Computed values

At the LDA level, I1 Mg2 P1 (space group R-3m, #166) shows an elastic tensor component C13 of 22.69 GPa, an elastic tensor component C33 of 85.62 GPa, an elastic tensor component C44 of 17.79 GPa, a νH of 0.264, a speed of sound (longitudinal, polycrystalline) of 4.842 km/s and a speed of sound (shear waves, polycrystal) of 2.741 km/s.